Calculated properties

LaCoC (space group P4<sub>2</sub>/mmc) / DFT (PBEsol) / conventional cell volume (Z = 2): 100.0 Å³
Cu<sub>2</sub>ZnHfSe<sub>4</sub> (space group I-4) / PET-OMAD-S (machine-learned potential) / conventional cell volume (16 atoms): 357.9 Å³ / volume per atom: 22.37 Å³
Mg<sub>4</sub>SeTe<sub>3</sub> (space group R3m) / DFT (PBEsol) / conventional cell volume (hexagonal axes, 24 atoms): 754.9 Å³
L12 UIn<sub>3</sub> / r2SCAN meta-GGA (remark: not the ground state) / conventional cell volume (4 atoms): 100.3 Å³
magnesium germanium phosphide (space group I-42d) / DFT-LDA / conventional cell volume: 342.5 Å³ / number of formula units Z: 4 / volume per atom: 21.40 Å³
SrSnO3 (space group Cmcm) / r²SCAN+D3(BJ) / conventional cell volume: 262.1 Å³ / number of formula units Z: 4
Pb3GeO5 (space group P21) / r2SCAN meta-GGA / conventional cell volume (Z = 2): 310.3 Å³
LaY<sub>3</sub>O<sub>6</sub> (space group Ia-3) / r2SCAN meta-GGA / conventional cell volume (80 atoms): 1260 Å³
Sc2Nb3Ge4 (space group Pnma) / r2SCAN meta-GGA / conventional cell volume (Z = 4): 635.0 Å³ / volume per atom: 17.64 Å³
Sr<sub>2</sub>IrIn (space group Amm2) / r2SCAN meta-GGA / conventional cell volume: 245.3 Å³ / number of atoms in the cell: 8 / volume per atom: 30.66 Å³
TiFeRuSn (space group F-43m) / r2SCAN meta-GGA / conventional cell volume: 233.4 Å³ / number of formula units Z: 4
Mg<sub>3</sub>V<sub>5</sub>O<sub>4</sub>(BO<sub>3</sub>)<sub>4</sub> (space group P1) / r²SCAN+U / conventional cell volume (Z = 1): 270.2 Å³ / volume per atom: 9.650 Å³
MgZn2Se3 (space group Imm2) / r²SCAN+D3(BJ)-ATM / conventional cell volume (12 atoms): 283.2 Å³
BaLaZn<sub>4</sub> (space group Imm2) / r2SCAN meta-GGA / conventional cell volume (Z = 2): 290.9 Å³ / volume per atom: 24.24 Å³
Sr<sub>2</sub>TiPtO<sub>6</sub> (space group P4/mbm) / DFT (PBEsol) / conventional cell volume (Z = 2): 240.5 Å³ / volume per atom: 12.03 Å³
Pd<sub>3</sub>In<sub>2</sub>Ge (space group P6/mmm) / HSE06 hybrid DFT / conventional cell volume (Z = 1): 117.5 Å³ / volume per atom: 19.58 Å³
TiV<sub>2</sub>B<sub>6</sub> (space group R-3m) / DFT-LDA / conventional cell volume (hexagonal axes): 208.8 Å³ / number of formula units Z: 3 / volume per atom: 7.732 Å³
ScAlN<sub>2</sub> (space group R-3m) / r2SCAN meta-GGA / conventional cell volume (hexagonal axes, 24 atoms): 236.4 Å³
Aurivillius-phase Bi<sub>2</sub>W<sub>2</sub>O<sub>9</sub> (space group Pbcn) / r2SCAN meta-GGA / conventional cell volume: 707.2 Å³ / number of atoms in the cell: 52
Ti4N3 (space group Cmmm) / vdW-DF2 / conventional cell volume (14 atoms): 161.0 Å³ / volume per atom: 11.50 Å³
In<sub>2</sub>Cr<sub>3</sub>O<sub>8</sub> (space group C2/m) / r2SCAN meta-GGA / conventional cell volume (Z = 2): 288.9 Å³ / volume per atom: 11.11 Å³
W<sub>3</sub>Mo<sub>5</sub> (space group P4mm) / DFT (PBEsol) / conventional cell volume: 123.6 Å³ / number of formula units Z: 1
GdRh2S (space group P4mm) / r2SCAN meta-GGA / conventional cell volume (16 atoms): 285.6 Å³
Ag<sub>4</sub>PtSe<sub>3</sub> (space group P-1) / r²SCAN+rVV10 / conventional cell volume: 315.2 Å³ / number of atoms in the cell: 16
B<sub>2</sub>SeS (space group P2/m) / rev-vdW-DF2 / conventional cell volume (8 atoms): 119.8 Å³
ceria (CeO2) (space group Fm-3m) / r²SCAN+rVV10 / conventional cell volume (12 atoms): 159.4 Å³
CdSn<sub>5</sub>O<sub>6</sub> (space group Cm) / DFT-LDA / conventional cell volume: 399.5 Å³ / number of atoms in the cell: 24
chalcopyrite silver aluminium sulfide / DFT-LDA / conventional cell volume (16 atoms): 321.0 Å³
V<sub>6</sub>MoW<sub>3</sub> (space group Amm2) / HISS / conventional cell volume: 278.0 Å³ / number of formula units Z: 2 / volume per atom: 13.90 Å³
Cd4SSe2Te (space group Pm) / DFT (PBEsol) / conventional cell volume: 228.8 Å³ / number of formula units Z: 1 / volume per atom: 28.60 Å³
NbVC (space group P21/m) / DFT (PBEsol) / conventional cell volume (Z = 2): 73.82 Å³
TlGa<sub>26</sub>SbAs<sub>26</sub> (space group F-43m) / r²SCANh / conventional cell volume (Z = 4): 4979 Å³